Calculated properties

At the r²SCAN with HSE06 band edges level, PdSi on Si(001), with segregated Te (remark: this method failed its lab check) shows a Schottky barrier height for electrons of 0.57 eV and a Schottky barrier height for holes of 0.55 eV. According to DFT-r2SCAN, the (001) surface of CaBi2O6 (P42/mnm) (ending in half a plane of CaO2 over Bi) has a Ca surface-atom displacement along the outward normal, referenced to the slab center of -0.08 Å. According to DFT-HSE06, arsenic replacing oxygen in a-ZrO₂ (⟨…⟩ over sites) (remark: this method missed its lab check; a learned potential made the glass; only 3 of 6 sites gave a value) has a vertical (Franck–Condon) +1 → 0 transition level above the VBM of 5.01 eV and a vertical charge transition level below the CBM, charge +1 to 0 of 0.25 eV. According to DFT-r2SCAN, AlMoV₁₄ (Cmmm) has a formation enthalpy of -0.07 eV atom⁻¹. At the DFT-HSE06 level, the (21-30) surface plane of 2H-CuYO₂ (CuO₂-terminated, with 2 Y beneath, from the bulk band edges) shows a valence band maximum below the vacuum level of 5.07 eV. At the DFT-PBEsol level, DyAgCu4 (F-43m) shows a cell volume per atom of 14.5 Å3/atom. At the vdW-DF-C09 level, PtSBr2 (P21/m) shows a cell volume per atom of 22.8 Å3/atom. According to DFT-r2SCAN, BaHgSn (P63/mmc) has a LSPR quality factor −ε′/ε″ (λ = 633 nm) of 0.43, a solar absorptance α_s (opaque) of 49 %, a visible transmittance T_vis at a film thickness of 10 nm of 38 %, a hyperbolic bandwidth of 0.00 eV and an average interband dielectric loss factor ε″ over the 800–2500 nm band of 24. At the DFT-r2SCAN level, Sn₆AgSr₂ (Amm2) shows a NN Ag–Sn separation of 2.69 Å, a nearest-neighbour Sn–Sn distance of 2.85 Å and a NN Sr–Sn separation of 3.41 Å. According to r²SCAN+SOC, free holes in SnAg₂BaSe₃S (P1) (remark: The undoped crystal's own electrons and holes change the coefficient by 10 μV/K or more up to 10¹⁸ per cm³ at 600 K and up to 10¹⁹ at 900 K, and the second set's often at heavier doping and lower temperature too. Those values hang on the gap, and on giving electrons and holes the same relaxation time. r2SCAN usually makes a gap too narrow. HSE06 gives these bands a gap of 0.98 eV) has a 600 K Seebeck coefficient when doped to 1e+18 carriers per cubic centimeter of 452 uV/K, a 600 K Seebeck coefficient when doped to 1e+19 carriers per cubic centimeter of 280 uV/K and a 600 K Seebeck coefficient when doped to 1e+20 carriers per cubic centimeter of 113 uV/K. At the DFT-r2SCAN level, GaZn₃Sr₂Ge₄ (P-4m2) shows a Ga quadrupolar coupling constant C_Q (absolute value) of 18.1 MHz and a highest-frequency Ga NQR line of 9.06 MHz. At the DFT-r2SCAN level, AgB3O5 (Pna21) shows a powder SHG coefficient of 1.09 pm/V, a d_max for E(2ω) ∥ E(ω) of 1.87 pm/V and a Miller δ of 0.093 pm/V.